DFT results

Fm-3m Ag(100) on I41/amd HfSiO4(110) by r²SCAN+rVV10 => shortest distance across 2.38 Å, interface dipole 0.0442 eV
P-6m2 WC(10-10) on I-42d ZnGeAs2(100) by r²SCAN+rVV10 => shortest distance across 1.95 Å, interface dipole 0.99 eV
CuAlS2(101) with a HfN(100) overlayer by r²SCAN+rVV10 => shortest distance across 2.49 Å, interface dipole -3.17 eV
KSnAs(10-10) with a Mo(110) overlayer by r²SCAN+rVV10 => shortest distance across 2.48 Å, interface dipole 1.75 eV
Pa-3 PdSb2(111) on R-3m RbTmO2(0001) by r²SCAN+rVV10 => shortest distance across 3.59 Å, interface dipole 3.30 eV
Pm-3m YbPd(111) on P63/mmc BN(0001) by r²SCAN+rVV10 => shortest distance across 2.65 Å, interface dipole 1.14 eV
Pm-3m TmIn3(110) on Fm-3m K2Pt(110) by r²SCAN+rVV10 => shortest distance across 2.59 Å, interface dipole 2.15 eV
ThRh3(110) with a Bi2Ir2O7(110) overlayer by r²SCAN+rVV10 => shortest distance across 2.09 Å
GdGaO3(001) with a cubic TaN(100) overlayer by r²SCAN+rVV10 => shortest distance across 2.06 Å, interface dipole -0.22 eV
Fd-3m YNi2(110) on P21/m HfS3(001) by r²SCAN+rVV10 => shortest distance across 2.17 Å, interface dipole -0.950 eV
LaNbO4(22-1) with a Co2FeAl(111) overlayer by r²SCAN+rVV10 => shortest distance across 1.75 Å, interface dipole 0.568 eV
I4/mcm CuAl2(110) on Fm-3m K2Te(111) by r²SCAN+rVV10 => shortest distance across 2.87 Å, interface dipole 2.10 eV
Cr(110) with a CoAl(110) overlayer by r²SCAN+rVV10 => shortest distance across 2.53 Å
Si(100) with a SrTiO3(100) overlayer by r²SCAN+rVV10 => shortest distance across 1.73 Å, interface dipole -3.86 eV
SrH2(100) with a cubic C(110) overlayer by r²SCAN+rVV10 => shortest distance across 1.11 Å
rhombohedral GeTe(11-20) with an IrO2(101) overlayer by r²SCAN+rVV10 => shortest distance across 1.82 Å, interface dipole 0.90 eV